DFT results

Compound  Symmetry  Theory  Remark  Result
ordered In0.625Al0.375Sb  R3m  DFT (r2SCAN)  -  volume of the conventional unit cell (hexagonal axes) 1583 Å³; number of atoms in the cell 48
Si3H12GaN  R3m  HSE06+D3  -  volume of the conventional unit cell (hexagonal axes, 51 atoms) 632.2 Å³
CuSbTe  I41md  DFT (r2SCAN)  -  volume of the conventional unit cell 341.8 Å³; number of atoms in the cell 12
L12 TiCo3  Pm-3m  DFT (r2SCAN)  doubtful  volume of the conventional unit cell 46.17 Å³; number of atoms in the cell 4; volume per atom 11.54 Å³
NaTh2N3 (sodium thorium nitride)  P63/mmc  DFT (r2SCAN)  -  volume of the conventional unit cell (12 atoms) 213.1 Å³; volume per atom 17.76 Å³
Rh2CoGe  I4/mmm  DFT (r2SCAN)  doubtful: it relaxed to a cell whose proportions differ from the given one's by over 8%  volume of the conventional unit cell 105.5 Å³; number of atoms in the cell 8; volume per atom 13.18 Å³
NaGaBr2 (sodium gallium bromide)  P4/mmm  r2SCAN+rVV10  -  volume of the conventional unit cell (Z = 1) 112.0 Å³; volume per atom 27.99 Å³
intermetallic Ta2MoGa2  P4/mbm  DFT (r2SCAN)  -  volume of the conventional unit cell 159.8 Å³; number of atoms in the cell 10
Li4V4Os4SnPb3  P-43m  DFT-PBEsol  -  volume of the conventional unit cell 241.8 Å³; number of formula units Z 1
intermetallic Re5Al8  I4/mmm  DFT (r2SCAN)  -  volume of the conventional unit cell 370.0 Å³; number of atoms in the cell 26; volume per atom 14.23 Å³
CuInGeS4  I-4  HSE06+D3  -  volume of the conventional unit cell (Z = 2) 299.6 Å³
intermetallic Cr8Ta  I4/mmm  DFT-PBEsol  -  volume of the conventional unit cell (Z = 2) 214.0 Å³
Li3CuCl4 (lithium copper chloride)  Pm-3m  DFT (r2SCAN)  -  volume of the conventional unit cell (8 atoms) 133.3 Å³
copper(II) selenide (CuSe)  P42/mmc  MACE-MPA-0 (machine-learned potential)  -  volume of the conventional unit cell 84.70 Å³; number of formula units Z 2
ZrTcBN  Cmcm  DFT (r2SCAN)  -  volume of the conventional unit cell (Z = 4) 174.9 Å³
hcp Y  P63/mmc  PW91  -  volume of the conventional unit cell 64.93 Å³; number of atoms in the cell 2; volume per atom 32.47 Å³
1T-iron(II) iodide  -  rVV10  -  volume of the conventional unit cell 94.53 Å³; number of atoms in the cell 3; volume per atom 31.51 Å³
Pb3TeSeI2  Cm  hybrid DFT (HSE06)  -  volume of the conventional unit cell 553.0 Å³; number of formula units Z 2
intermetallic TmPt3  Pm-3m  vdW-DF-cx  -  volume of the conventional unit cell 65.92 Å³; number of atoms in the cell 4
intermetallic Ca3YAl8  P3m1  r2SCAN+SOC  -  volume of the conventional unit cell (12 atoms) 250.7 Å³; volume per atom 20.89 Å³
GaAlN2 (gallium aluminum nitride)  P3m1  PET-MAD-S 1.6 (machine-learned potential)  -  volume of the conventional unit cell 130.9 Å³; number of formula units Z 3
anti-CdI2-type Ti2O  P-3m1  MS-B86bl  -  volume of the conventional unit cell (Z = 1) 36.94 Å³
intermetallic LaCuHg2  Cmcm  HISS  -  volume of the conventional unit cell 382.0 Å³; number of atoms in the cell 16
Sr2ZrNi3Sb4  P-4m2  DFT (r2SCAN)  -  volume of the conventional unit cell 225.1 Å³; number of atoms in the cell 10